Simulation summary

| crystal | space group | case | theory | remark | a-axis κ<sub>ph</sub> within one 100 nm crystallite [W/(m·K)] | b-axis lattice thermal conductivity of a single 100 nm grain [W/(m·K)] | κ<sub>L</sub> ∥ c (within one 100 nm grain) [W/(m·K)] |
|---|---|---|---|---|---|---|---|
| K<sub>2</sub>CaZrSe<sub>4</sub> | P2/m, #10 | T/K = 300 | r2SCAN+rVV10 | - | 2.2 | 3.1 | 1.8 |
| double perovskite NiMnIn<sub>2</sub>O<sub>6</sub> | - | T/K = 300 | r2SCAN+U | - | 2.5 | 2.8 | 2.2 |
| YMoN3 | C2/c | at 300 K | r2SCAN | - | 3.8 | 2.9 | 6.2 |
| Ca<sub>2</sub>MnZrO<sub>6</sub> | P2<sub>1</sub>/c, #14 | T/K = 300 | r2SCAN+U | - | 4.4 | 4.1 | 4.3 |
| AsP | R-3m | at 300 K | r2SCAN+rVV10 | metallic, and in good metals electrons carry most of the heat; the lattice part leaves out scattering by electrons, so may be too high | 19 | 19 | 0.67 |
| pirquitasite (Ag<sub>2</sub>ZnSnS<sub>4</sub>) | I-4, #82 | T/K = 300 | r2SCAN | - | 0.69 | 0.69 | 0.62 |
| K<sub>3</sub>Eu(PO<sub>4</sub>)<sub>2</sub> | P2<sub>1</sub>/m, #11 | T/K = 300 | r2SCAN | - | 0.83 | 1.2 | 1.1 |
| AgNiPd<sub>2</sub>O<sub>6</sub> | C2/m, #12 | T/K = 600 | r2SCAN+U | - | 4.0 | 4.2 | 0.89 |
| RbLaMo<sub>2</sub>O<sub>8</sub> | P4/nnc, #126 | T/K = 600 | r2SCAN | - | 1.0 | 1.0 | 1.2 |
| BiFeSbO6 | P-3 | at 300 K | r2SCAN+U | - | 3.7 | 3.7 | 3.1 |
| LaScS<sub>3</sub> | Pnma, #62 | T/K = 600 | r2SCAN | - | 0.83 | 1.4 | 0.96 |
| hexagonal Lu<sub>2</sub>O<sub>3</sub> | - | T/K = 300 | r2SCAN | - | 3.9 | 3.9 | 3.4 |
| NiMn<sub>4</sub>O<sub>8</sub> | C2/m, #12 | T/K = 600 | r2SCAN+U | - | 2.2 | 9.4 | 3.2 |
| Sr<sub>3</sub>SbBO<sub>3</sub> | P6<sub>3</sub>/mmc, #194 | T/K = 300 | r2SCAN | - | 2.3 | 2.3 | 2.1 |